Simulation summary

| compound | symmetry | system | theory | remark | surface formation energy [J/m²] |
|---|---|---|---|---|---|
| eta-UO3 (100) surface | - | 7.8 Å film | HSE | - | 0.54 |
| ordered Ge0.5Si0.5O2 (010) surface | No. 65 | 9.2 Å film | PET-OMat-S (machine-learned potential) | - | 1.00 |
| CuAl5 | P4/mmm | (001) surface | r2SCAN+rVV10 | - | 1.26 |
| Sr2Mg3Se5 | C2/m | (31-2) surface | r2SCAN+rVV10 | - | 0.47 |
| Sr4Cu2Al3 | C2/m | (110) surface, 7.8 Å film | BEEF-vdW | doubtful: it includes the strain energy of another functional's geometry | 0.65 |
| beta-Nb2C (11-20) surface | - | 8.1 Å film | HISS | doubtful: it includes the strain energy of another functional's geometry | 3.67 |
| orthorhombic GaLaO3 (101) surface | No. 62 | - | r²SCAN | perhaps lowered by a distortion | 1.41 |
| Ba2MgIrO6 | Fm-3m | (111) surface | r²SCAN | - | 1.20 |
| TaNbMo | Fmm2 | (001) surface | r²SCAN | - | 2.56 |
| MgPtPdAl | F-43m | (110) surface, 8.7 Å film | mBEEF | doubtful: it includes the strain energy of another functional's geometry | 1.29 |
| Cu(IO3)2 | P21/m | (100) surface, ending in O over I and 4 O | r2SCAN+rVV10 | - | 0.55 |
| CdPtCa (112) surface | No. 62 | - | r²SCAN | - | 0.90 |